Simulation summary

We ran r²SCAN+U on the barium lanthanum titanium oxide BaLa₃Ti₄O₁₂ (P1) and found that its hole mass (at 13° from [110]) is 3.1 m_e, its hole mass (at 12° from [1−10]) is 4.0 m_e and its hole mass (at 2° from the normal to the ab plane) is 17 m_e. When Cu2V2O7 (P-1) is calculated with r²SCAN, the hole mass (at 37° from the normal to the ac plane) is 2.5 m_e, the hole mass (at 44° from the normal to the bc plane) is 4.0 m_e and the hole mass (at 47° from the normal to the bc plane) is 36 m_e. We ran r²SCAN+rVV10 on the barium tungsten sulfide Ba₂WS₅ (I4mm) and found that its hole mass (in the ab plane) is 0.61 m_e and its hole mass (along c) is 3.4 m_e. When the barium uranium chloride BaUCl₆ (R3̄) is calculated with r²SCAN+U, the hole mass (in the ab plane) is 27 m_e and the hole mass (along c) is 38 m_e. When YAcO₂S (P4mm) is calculated with r²SCAN, the hole mass (in the ab plane) is 1.0 m_e and the hole mass (along c) is 3.2 m_e. When SCOC (I4/mmm) is calculated with r²SCAN, the hole mass (in the ab plane) is 0.39 m_e. When SrSiTeO₆ (P3̄1c) is calculated with r²SCAN, the hole mass (in the ab plane) is 8.9 m_e and the hole mass (along c) is 6.7 m_e. When the strontium bismuth gold oxide Sr₂BiAuO₆ (C2/m) is calculated with r²SCAN, the hole mass (along b) is 1.8 m_e and the hole mass (along c) is 3.2 m_e. When Cu₃Ga₃Te₄Se₂ (Cc) is calculated with r²SCAN+rVV10, the hole mass (at 6° from c) is 0.31 m_e, the hole mass (along b) is 0.57 m_e and the hole mass (at 6° from the normal to the bc plane) is 1.1 m_e. We ran r²SCAN on Nb₃Sb₃O₁₃ (Cm) and found that its hole mass (along b) is 1.1 m_e, its hole mass (at 6° from a) is 1.6 m_e and its hole mass (at 6° from the normal to the ab plane) is 17 m_e. We ran r²SCAN on Li₂Pd(SO₄)₂ (P1̄) and found that its hole mass (at 5° from [110]) is 5.7 m_e and its hole mass (at 13° from [1−10]) is 20 m_e. When Ag3In2(PO4)3 (C2/c) is calculated with r²SCAN, the hole mass (at 27° from the normal to the ab plane) is 6.7 m_e and the hole mass (at 5° from [10−1]) is 19 m_e. We ran r²SCAN+U+rVV10 on FeTeCl₇ (P1) and found that its hole mass (at 7° from [110]) is 2.7 m_e, its hole mass (at 14° from [1−10]) is 4.9 m_e and its hole mass (at 9° from c) is 9.1 m_e. When Ca₂NiMnCm₂O₈ (Cm) is calculated with r²SCAN+U, the hole mass (along b) is 0.62 m_e, the hole mass (along c) is 0.67 m_e and the hole mass (along a) is 26 m_e. When ScNbO4 (I41/a) is calculated with r²SCAN, the hole mass (in the ab plane) is 2.2 m_e and the hole mass (along c) is 3.3 m_e. When Er(IO₃)₃·2H₂O (P1̄) is calculated with r²SCAN+rVV10, the hole mass (at 13° from [1−11]) is 5.0 m_e, the hole mass (at 8° from [1−1−1]) is 6.6 m_e and the hole mass (at 16° from [110]) is 20 m_e. When RbFeCl₃·2H₂O (Pcca) is calculated with r²SCAN+U, the hole mass (along a) is 12 m_e. We ran r²SCAN+rVV10 on RbPbSbBr6 (P312) and found that its hole mass (in the ab plane) is 9.7 m_e and its hole mass (along c) is 2.2 m_e. When the lithium molybdenum oxide LiMo₂O₄ (C2/c) is calculated with r²SCAN+U, the hole mass (at 13° from the normal to the bc plane) is 2.4 m_e, the hole mass (at 13° from c) is 3.5 m_e and the hole mass (along b) is 42 m_e. We ran r²SCAN+U+rVV10 on the yttrium chromium iodide YCrI₆ (C2) and found that its hole mass (at 5° from [101]) is 0.76 m_e, its hole mass (along b) is 2.6 m_e and its hole mass (at 4° from [10−1]) is 3.3 m_e. When the potassium actinium hafnium oxide KAcHfO₄ (I4mm) is calculated with r²SCAN, the hole mass (in the ab plane) is 4.3 m_e and the hole mass (along c) is 2.0 m_e. When AgVOF4 (P21/c) is calculated with r²SCAN, the hole mass (along b) is 4.4 m_e and the hole mass (along a) is 4.5 m_e. We ran r²SCAN+rVV10 on the strontium scandium indium bromide SrScInBr₆ (P3̄1c) and found that its hole mass (in the ab plane) is 0.68 m_e and its hole mass (along c) is 0.73 m_e. When Cd(BF₄)F (C2/c) is calculated with r²SCAN, the hole mass (along c) is 1.1 m_e, the hole mass (normal to the bc plane) is 1.6 m_e and the hole mass (along b) is 13 m_e. When Cu(C₂SO₄F₃)₂·4H₂O (P1̄) is calculated with r²SCAN+rVV10, the hole mass (along a) is 14 m_e. When the potassium silver manganese chloride K₃AgMnCl₆ (R3̄c) is calculated with r²SCAN+U+rVV10, the hole mass (in the ab plane) is 9.8 m_e and the hole mass (along c) is 11 m_e. We ran r²SCAN+rVV10 on PdPuCl6 (C2/m) and found that its hole mass (along [10−1]) is 0.81 m_e and its hole mass (along [101]) is 13 m_e. We ran r²SCAN on K₂SmMoO₄(PO₄) (Ibca) and found that its hole mass (along a) is 1.8 m_e and its hole mass (along b) is 5.8 m_e. We ran r²SCAN on the silver platinum selenide AgPt₂Se₄ (P2/m) and found that its hole mass (at 14° from c) is 0.38 m_e, its hole mass (at 14° from the normal to the bc plane) is 1.4 m_e and its hole mass (along b) is 1.9 m_e. We ran r²SCAN+rVV10 on CdGaSbTe (R3m) and found that its hole mass (in the ab plane) is 0.25 m_e and its hole mass (along c) is 1.0 m_e. We ran r²SCAN on the potassium protactinium neptunium oxide K₃PaNp₂O₉ (P3̄m1) and found that its hole mass (in the ab plane) is 5.2 m_e and its hole mass (along c) is 50 m_e. When RhPS (Pca21) is calculated with r²SCAN, the hole mass (along a) is 0.60 m_e, the hole mass (along c) is 0.68 m_e and the hole mass (along b) is 0.73 m_e.